Simulation summary

Q: What does DFT-r2SCAN give for monoclinic Nb3H2 (No. 12) (remark: the crystal is unstable)?
A: The energy to give off H2 is 1.15 eV per molecule.